First-principles data

r2SCAN+U run on SrZnNiF₆(101̄0) surface [P3̄1c, no. 163], 4 F termination above ZnNi finished: unoccupied surface-state depth (E_c − E_ss) = 1.09 eV, half the trace of the surface stress tensor (tensile positive) = 0.4 N/m